compound; space group; theory; electron mass (at 31° from [1−10]) [m_e]; electron mass (at 18° from [11−1]) [m_e]; electron mass (at 15° from [111]) [m_e]
C12H10Br2N2Zn; P-1, no. 2; r2SCAN+rVV10; 2.2; 2.9; 9.6